Calculated properties

r2SCAN meta-GGA run on tetragonal Ba2 Ir1 O4 [I4/mmm, tetragonal], neutral oxygen vacancy (V(O)), site 4c at 0 0.5 0, O-rich finished: unrelaxed defect formation energy = 3.67 eV, change in total magnetization = 2.2 μ_B
r2SCAN meta-GGA run on monoclinic Ca1 Si2 Sr4 [C2/m, monoclinic] finished: energy above the convex hull of competing phases = 19 meV/atom, density of states at the Fermi energy = 0.14 per eV per atom
r²SCAN with HSE06 band edges run on tetragonal zircon BiVO4 [I41/amd], O vacancy (remark: further charges may be stable) finished: zero-phonon energy for hole capture at a centre of charge +1 = 2.68 eV, reorganisation energy λ for hole capture by a centre of charge +1 = 1.10 eV, average phonon energy for hole capture in charge state +1 = 67 meV, Huang–Rhys factor S (lower bound, hole capture, q = +1) = 16.5, classical hole capture barrier (q = +1) = 0.57 eV, photoluminescence peak energy for radiative recombination of a valence-band hole with the defect in charge state +1 = 1.58 eV
HSE06 hybrid DFT run on monoclinic Dy2 Rb3 S6 Y1 [C2/m, monoclinic] (remark: 4f levels left out) finished: computed bandgap energy = 3.22 eV